tetragonal Cs2SnCl3Br [I4mm, #107] by r2SCAN -> harmonic average of the effective mass of holes over crystal directions 0.231 m_0